monoclinic Li2MgNpS4 in P2/m, monoclinic | r²SCAN | energy above hull 5 meV/atom | cohesive energy 4.33 eV/atom | density 4.33 g/cm³ | formation energy with spin-orbit coupling -1.698 eV/atom
orthorhombic C4H9Br2NO2 in P2_12_12_1, orthorhombic | r²SCAN+rVV10 | energy above hull 190 meV/atom | cohesive energy 4.05 eV/atom | density 2.09 g/cm³